{"compound": "C4Mo3Nb", "space_group": "Fmm2", "method": "r2SCAN", "unit-cell volume (Z = 4) [Å³]": 340.4}
{"compound": "O5TaV", "space_group": "Pmn21", "method": "PBEsol+U", "unit cell volume [Å³]": 181.0, "number of atoms in the cell": 14, "volume per atom [Å³]": 12.93}